K4ZnP2 (R-3m, rhombohedral) | PBEsol | conventional cell volume (hexagonal axes) 698.2 Å³ | number of formula units Z 3
Nb$_5$Mn$_2$ (I4/mmm, tetragonal) | r²SCAN | conventional cell volume (14 atoms) 239.2 Å³ | volume per atom 17.08 Å³